First-principles data

A dilute Ga solute in orthorhombic TiNiSi [Pnma] was studied in r2SCAN meta-GGA (remark: it replaces Si), where its enthalpy of dissolution per solute atom at saturation equals 0.29 eV and its change in volume on solute incorporation equals 2.7 Å³ per solute atom.
Within r2SCAN meta-GGA, a dilute solid solution of phosphorus in tetragonal GaRu5Sc2Si2 [P4/mbm, no. 127] (remark: it replaces Si) is found to have an enthalpy of dissolution per solute atom at saturation of 0.11 eV and a change in volume on solute incorporation of -1.4 Å³ per solute atom.
Within r2SCAN meta-GGA, a dilute solid solution of silicon in monoclinic Nb6C5 (remark: it replaces C) is found to have an enthalpy of dissolution per solute atom at saturation of 3.11 eV and a change in volume on solute incorporation of 10.0 Å³ per solute atom.
Within r2SCAN meta-GGA, a dilute solid solution of antimony in monoclinic PtNiSi2 [P2_1/m, no. 11] (remark: it replaces Si) is found to have an enthalpy of dissolution per solute atom at saturation of 1.29 eV and a change in volume on solute incorporation of 10.0 Å³ per solute atom.